Calculated properties

At the r2SCAN+U level, spinel cadmium chromite shows a spin magnetic moment μS on the chromium atom of 2.50 μ_B. According to r2SCAN+rVV10, pseudo-hollandite TlCr5Se8 has a spin magnetic moment μS on the chromium atom of 2.92 μ_B. At the SCAN level, spinel cadmium chromium selenide shows a spin magnetic moment μS on the chromium atom of 2.87 μ_B. According to r2SCAN+D4, Cr3C2 (chrome carbide) in Pnma has a spin magnetic moment μS on the chromium atom of 1.58 μ_B and a spin magnetic moment μS on the carbon atom of 0.08 μ_B. At the vdW-DF2 level, spinel ZnCr2S4 in Fd-3m shows a spin magnetic moment μS on the chromium atom of 2.69 μ_B.